Calculations on triclinic RbLiSb2Cl8 [P-1, no. 2] with r2SCAN+rVV10 yield an average Bader charge of Rb of 0.88 e, an average Bader charge of Li of 0.92 e, an average Bader charge of Sb of 1.69 e and an average Bader charge of Cl of -0.65 e.
With DFT-r2SCAN, we obtain for tetragonal intermetallic ZrV2Ru3 [P4/mmm, no. 123] a mean imaginary part of the interband dielectric function from 800 to 2500 nm of 46.